r2SCAN run on Hg2MgSTe2 (space group P3m1, No. 156) finished: volume of the conventional unit cell = 188.8 Å³, number of atoms in the cell = 6
r2SCAN run on simple cubic antimony finished: volume of the conventional unit cell = 29.42 Å³, number of atoms in the cell = 1, volume per atom = 29.42 Å³
optB88-vdW run on CoPt3 (space group Pm-3m) finished: volume of the conventional unit cell = 58.95 Å³, number of formula units Z = 1
r2SCAN run on Sn2Pd (space group Fm-3m, No. 225) finished: volume of the conventional unit cell (12 atoms) = 272.3 Å³, volume per atom = 22.69 Å³
PBE run on Cr4VSiC (space group Cmc21, No. 36) finished: volume of the conventional unit cell = 614.3 Å³, number of formula units Z = 8, volume per atom = 10.97 Å³
optB86b-vdW run on tungsten(VI) oxide (space group P4/nmm, No. 129) finished: volume of the conventional unit cell (8 atoms) = 112.9 Å³
r²SCAN+D3(BJ) run on SnMo3S7Se (space group P3m1, No. 156) finished: volume of the conventional unit cell (Z = 1) = 231.5 Å³, volume per atom = 19.29 Å³
rev-vdW-DF2 run on NbScSe2Te2 (space group P-6m2, No. 187) finished: volume of the conventional unit cell (Z = 1) = 154.2 Å³, volume per atom = 25.70 Å³